Computed values

| Compound | Space group | Case | Functional | Remark | Result |
|---|---|---|---|---|---|
| rhombohedral Li₇TaO₆ | R3 | substitutional erbium on the lithium site (Er_Li), 3a (0, 0, 0) | r2SCAN with HSE06 band edges | further charges may be stable | number of unpaired electrons outside 4f shells in charge state +2 0.00; number of unpaired electrons outside 4f shells in charge state +1 1; number of unpaired electrons outside 4f shells in charge state 0 2 |
| tetragonal HfGeO₄ | I4₁/a | substitutional terbium on the hafnium site (Tb_Hf) | r2SCAN with HSE06 band edges | - | number of unpaired electrons outside 4f shells in charge state +1 0.00; number of unpaired electrons outside 4f shells in charge state 0 1; number of unpaired electrons outside 4f shells in charge state -1 0.00 |
| B-type Dy₂O₃ | - | substitutional calcium on the dysprosium site (Ca_Dy), atomic position 4i: 0.47, 0, 0.19 | r2SCAN with HSE06 band edges | - | number of unpaired electrons outside 4f shells in charge state +1 0.00; number of unpaired electrons outside 4f shells in charge state 0 1; number of unpaired electrons outside 4f shells in charge state -1 0.00 |
| β-aluminum titanate | - | Tb replacing Ti | r2SCAN with HSE06 band edges | further charges may be stable | number of unpaired electrons outside 4f shells in charge state +3 0.00; number of unpaired electrons outside 4f shells in charge state 0 1; number of unpaired electrons outside 4f shells in charge state -1 0.00 |